First-principles data

r²SCAN+rVV10 run on C4H12Cl4FeP (P6_3mc, No. 186) finished: bulk over shear modulus = 1.75, longitudinal sound speed = 3.03 km/s, transverse sound speed = 1.73 km/s, mean sound speed = 1.92 km/s, Debye temperature = 241 K, minimum lattice thermal conductivity = 0.64 W/(m K)
r²SCAN+DMFT at 600 K with a fixed double counting, paramagnetic run on Co3Rh5 (R-3m, No. 166), double counting: fixed, bands: r2scan, kelvin: 600 finished: paramagnet's gap by DMFT = 0.0 eV, paramagnet's largest lasting local moment along one axis by DMFT = 0.73 μB, largest instantaneous local moment along one axis by DMFT = 1.63 μB
r²SCAN+rVV10 run on tetragonal MgF2(110)/tetragonal FeGa3(001) stack finished: work of separation = 0.44 J/m², shortest distance across = 2.09 Å, interface dipole = -0.19 eV
r²SCAN+SOC run on Nb3TeI7 (P3m1, No. 156), electron carriers (remark: The undoped crystal's own electrons and holes change the coefficient by 10 μV/K or more up to 10¹⁸ per cm³ at 600 K and up to 10¹⁹ at 900 K, and the second set's often at heavier doping and lower temperature too. Those values hang on the gap, and on giving electrons and holes the same relaxation time. r2SCAN usually makes a gap too narrow. HSE06 gives these bands a gap of 1.08 eV) finished: Seebeck coefficient at 900 K (doping 1e+18 per cm³) = -244 μV/K, Seebeck coefficient at 900 K (doping 1e+19 per cm³) = -292 μV/K, Seebeck coefficient at 900 K (doping 1e+20 per cm³) = -284 μV/K, Seebeck coefficient at 900 K (doping 1e+21 per cm³) = -98 μV/K
r²SCAN+rVV10 run on La3CuSnSe7 (P63), 119Sn Mössbauer spectrum finished: isomer shift against CaSnO3 or SnO2 (Sn) = 1.59 mm/s, quadrupole splitting (Sn) = 0.19 mm/s, field gradient Vzz (Sn) = -2.32 ×10²¹ V/m², field gradient's asymmetry (Sn) = 0.00
DFT (r2SCAN) run on YScO3 (R-3) finished: elastic constant (C11) = 292 GPa, elastic constant (C12) = 145 GPa, elastic constant (C13) = 104 GPa, elastic constant (C33) = 223 GPa, elastic constant (C44) = 75.5 GPa, elastic constant (C14) = 9.0 GPa
r²SCAN shifted to the HSE06 gap run on RbLiPu2S4 (Cmcm, No. 63) finished: refractive index at 589 nm (along a) = 2.58, refractive index at 589 nm (along b) = 2.37, refractive index at 589 nm (along c) = 2.47
r²SCAN+rVV10 run on LaGeI (P-3m1) finished: plasma frequency = 2.76 eV, rms Fermi velocity = 4.91 ×10⁵ m/s, resistivity times mean free path = 35.7 ×10⁻¹⁶ Ω m², lowest plasma frequency = 0.39 eV, highest plasma frequency = 3.37 eV, resistivity times mean free path along best axis = 24.0 ×10⁻¹⁶ Ω m²
r²SCAN with HSE06 band edges run on BaCu2SnS4 (P3_121, No. 152), Ba vacancy (VBa), in the growth that favours it most (remark: further charges may be stable) finished: formation energy with Fermi level in mid gap = 1.52 eV
DFT (LDA) run on Ru4Co, thin film exposing the (0001) face, about 11 Å thick ({111} on the underlying cubic axes), with Cu for the outermost Ru (remark: doubtful) finished: magnetic moment = 0.17 μB per atom
r²SCAN+SOC run on ZnInGaTe4 (I-4, No. 82) finished: valence split off energy = 0.82 eV, valence spin splitting = 0.00 meV, valence spin splitting coefficient α = 0.20 eV Å, conduction spin splitting = 11 meV, conduction spin splitting coefficient α = 0.55 eV Å
r²SCAN+rVV10 run on C7H4FeN3O2S2 (P-1) finished: elastic constant (C24) = -0.3 GPa, elastic constant (C25) = -1.5 GPa, elastic constant (C26) = 5.1 GPa, elastic constant (C34) = 1.3 GPa, elastic constant (C35) = -4.4 GPa, elastic constant (C36) = -0.7 GPa
DFT-PBEsol run on HfFeIrAl (F-43m) finished: longitudinal speed of sound in a polycrystal = 5.323 km/s, transverse speed of sound in a polycrystal = 2.979 km/s, elastic Debye temperature = 406.5 K
DFT (r2SCAN) run on PdPtAg4 (Pmmm, No. 47) finished: permittivity at 633 nm (ε1) = -7.3, permittivity at 633 nm (ε2) = 16
DFT (r2SCAN) run on AuCu3-type ScIn3 finished: magnetic moment = 0.00 μB per atom
HSE06+SOC run on Hg2Cd2ZnSe5 (I-4m2, No. 119), holes finished: Seebeck coefficient at 900 K (doping 1e+18 per cm³) = 223 μV/K, Seebeck coefficient at 900 K (doping 1e+19 per cm³) = 445 μV/K, Seebeck coefficient at 900 K (doping 1e+20 per cm³) = 263 μV/K, Seebeck coefficient at 900 K (doping 1e+21 per cm³) = 109 μV/K
r²SCAN+D3(BJ) run on HfZrTiSe6 (P312, No. 149), at 1.5 GPa finished: lowest optical phonon at the zone centre (negative if imaginary) = 62.96 cm⁻¹
DFT (r2SCAN) run on La3Mg2Zn7 (R-3m) finished: permittivity at 633 nm (ε1) = -6.7, permittivity at 633 nm (ε2) = 19
r²SCAN+rVV10 run on C3H7O2N (P-1, No. 2) finished: shear modulus = 4.9 GPa, Young's modulus = 12.8 GPa, Poisson ratio = 0.31, density = 1.31 g/cm³, hydrostatic bulk modulus = 9.9 GPa, universal anisotropy index = 5.9
r²SCAN+U+rVV10 shifted to the HSE06 gap run on FeI3Cl4 (Imm2, No. 44) finished: theoretical onset above band gap = 0.45 eV, onset of direct absorption at 10 per μm = 2.73 eV, direct absorption at 589 nm = 0.060 per μm, efficiency of an ideal solar cell 0.5 μm thick by direct absorption = 13.6 %
DFT (r2SCAN) run on NdB (Cmcm, No. 63) finished: spread of the superconducting gap over the Fermi surface in r2SCAN = 97 %, coherence length without defects in r2SCAN = 441 nm, London penetration depth without defects in r2SCAN = 49 nm, product of λ and the phonons' mean square energy in r2SCAN = 452 meV², logarithmic mean energy of the phonons that couple in r2SCAN = 15.5 meV
DFT (r2SCAN) run on CaCoSn3 (I4mm) finished: absorption of a small sphere in water (400 to 700 nm) = 14 μm²/μm³, absorption of a small sphere in water (700 to 1350 nm) = 4.2 μm²/μm³
hybrid DFT (HSE06) run on α-Al2O3 (R-3c, No. 167), Zr–Zn complex (ZrAl–ZnAl) (remark: Zn_Al–Zr_Al(-3) has rearranged away from the named sites; some electrons of Zn_Al–Zr_Al(-3) may be the host's own) finished: net spin moment (charge -3) = 1 μB
DFT (r2SCAN) run on Li2SiO3 (Cmc2_1, No. 36) finished: rms displacement along one axis at 0 K (Li) = 0.081 Å, rms displacement along one axis at 0 K (Si) = 0.041 Å, rms displacement along one axis at 0 K (O) = 0.056 Å
DFT (r2SCAN) run on Cu2GeTe3 (Imm2, No. 44), +2% biaxial strain in the (010) plane finished: lowest optical phonon at the zone centre (negative if imaginary) = 50.47 cm⁻¹
DFT (r2SCAN) run on Y2Pd4Ga5 (Fmmm, No. 69) finished: states at the Fermi level = 0.27 per eV per atom
r²SCAN shifted to the HSE06 gap run on low-temperature argyrodite Li6AsS5I finished: refractive index at long wavelengths = 2.03, electronic permittivity = 4.13, refractive index at 589 nm = 2.11, birefringence at long wavelengths = 0.013, birefringence at 589 nm = 0.017, onset of direct absorption at 1 per μm = 3.32 eV
r²SCAN+SOC run on Cu2CdGeS4 (I-42m) (remark: The undoped crystal's own electrons and holes change the coefficient by 10 μV/K or more up to 10¹⁹ per cm³ at 900 K, and the second set's often at heavier doping and lower temperature too. Those values hang on the gap, and on giving electrons and holes the same relaxation time. r2SCAN usually makes a gap too narrow. HSE06 gives these bands a gap of 1.60 eV) finished: undoped Seebeck coefficient (a, 600 K) = -407 μV/K, undoped Seebeck coefficient (a, 900 K) = -255 μV/K, undoped Seebeck coefficient (c, 600 K) = -444 μV/K, undoped Seebeck coefficient (c, 900 K) = -293 μV/K
DFT (r2SCAN) run on Y2InCu3 (P4mm, No. 99) finished: density of states within about 0.2 eV of the Fermi level = 0.583 states/eV per atom, Drude plasma energy (mean over directions) = 4.051 eV, Drude plasma energy (in the basal plane) = 4.523 eV, Drude plasma energy (along c) = 2.887 eV, resistivity times mean free path, ρλ (mean over directions) = 15.76 10⁻¹⁶ Ω m², resistivity times mean free path, ρλ (in the basal plane) = 13.14 10⁻¹⁶ Ω m²
r²SCAN+rVV10 run on Cu2HgSnTe4 (I-42m), at 300 K finished: cubic forces at classical thermal displacements percent of harmonic = 23, four phonon percent of heat carrying phonons scattering = 22, tunnelling percent of conductivity = 3
DFT-PBEsol run on KNi2In9 (P6/mmm) finished: density = 7.01 g/cm³, energy above competing phases = 7 meV/atom, states at Fermi level = 0.33 per eV per atom
v2-sregTM run on V2Pt9Au (P4/mmm, No. 123), neutral Pt vacancy (Vac_Pt) (site 3 of 4), 24-atom cell (remark: doubtful) finished: net spin moment of the cell = 1.592 μB